Calculated properties

Crystal, Symmetry, Functional, Result
Ge32AsSe31, "Pm-3m, #221", r2SCAN, cell volume 1410 Å³; number of atoms in the cell 64
bcc Mo, -, r2SCAN, unit cell volume (2 atoms) 31.30 Å³; volume per atom 15.65 Å³
Si2Te, "Cmcm, #63", SCAN+rVV10, volume of the conventional unit cell (12 atoms) 308.7 Å³
Pt2CuGa2, "P-3m1, #164", r2SCAN, unit-cell volume 78.99 Å³; number of formula units Z 1
Fe3ReO8, P1, HSE06, conventional cell volume 200.3 Å³; number of atoms in the cell 12; volume per atom 16.69 Å³
1T-PtS2, -, "PET-OMATPES (a learned potential that was trained on r²SCAN), at its own relaxed structure and not DFT's", conventional cell volume (3 atoms) 61.59 Å³; volume per atom 20.53 Å³
Co6PdRu, "Pmm2, #25", r2SCAN, cell volume 94.52 Å³; number of atoms in the cell 8
Ba5SnMo4O18, "C2, #5", HSE06, conventional cell volume 861.8 Å³; number of atoms in the cell 56
PdPt3Si8, "C2/m, #12", HISS, conventional cell volume (24 atoms) 373.5 Å³
NbRu, "P-6m2, #187", PBE, conventional cell volume (2 atoms) 32.15 Å³
Cu6In2SnSb, Pmm2, PBEsol, unit-cell volume (Z = 1) 168.1 Å³; volume per atom 16.81 Å³
AgHg2AlTe4, "I-42m, #121", PBEsol, cell volume 513.7 Å³; number of atoms in the cell 16; volume per atom 32.10 Å³
Sn3Bi2Se6, P-31m, PBEsol, unit cell volume 314.9 Å³; number of atoms in the cell 11
NbFePt2, "P4/mmm, #123", r2SCAN, conventional cell volume (Z = 1) 59.65 Å³; volume per atom 14.91 Å³
cubic BaPbO3, -, SevenNet-0 (machine-learned potential), unit-cell volume 82.81 Å³; number of formula units Z 1
Ta2W3CrN6, C2/m, PBEsol, cell volume (Z = 2) 237.1 Å³
KGd3O2NBr3, Fmmm, r²SCAN+rVV10, unit-cell volume 1892 Å³; number of atoms in the cell 80
Ni4Sb3S5, "R3, #146", PBEsol, "cell volume (hexagonal axes, 36 atoms) 583.5 Å³"
Y2AlMoO6, "P2_1/c, #14", r²SCAN+U, cell volume V (20 atoms) 226.2 Å³; volume per atom 11.31 Å³
CdZn6O7, "Imm2, #44", LDA, volume of the unit cell 330.3 Å³; number of formula units Z 2
AuCu4, "Immm, #71", r²SCAN+D4, volume of the conventional unit cell (Z = 2) 125.9 Å³
AgP6I, P-1, r2SCAN, volume of the unit cell (16 atoms) 426.6 Å³
Mo4C3, "R-3m, #166", HSE06, "unit-cell volume (hexagonal axes, 21 atoms) 235.1 Å³"
Zn2Ge2PAs3, "C2, #5", MACE-MPA-0 (machine-learned potential), cell volume 362.3 Å³; number of atoms in the cell 16; volume per atom 22.64 Å³